Crystal	Symmetry	Method	r2SCAN E_ads(H₂O, molecular) [eV]
Hf₆ZrTi (0001) surface	P-6m2	r²SCAN	-0.87